First-principles data

We ran r2SCAN+rVV10 on ordered Cs0.5Na0.5BBr4 [P-3, no. 147] and found that its nearest neighbours (B–Br) is 2.02 Å, its nearest neighbours (Na–Br) is 2.98 Å and its nearest neighbours (Cs–Br) is 3.75 Å.

When ordered K0.5Li0.5PO3 [P2_1/c, no. 14] is calculated with r²SCAN, the nearest neighbours (P–O) is 1.48 Å, the nearest neighbours (Li–O) is 1.89 Å and the nearest neighbours (K–O) is 2.67 Å.

When Ca3Cu3Zn [Cmcm, no. 63] is calculated with r²SCAN, the nearest neighbours (Cu–Zn) is 2.49 Å, the nearest neighbours (Cu–Cu) is 2.54 Å and the nearest neighbours (Ca–Cu) is 2.92 Å.

When MnAu2Cl8 [C2/c] is calculated with r2SCAN+U+rVV10, the nearest neighbours (Au–Cl) is 2.28 Å and the nearest neighbours (Mn–Cl) is 2.53 Å.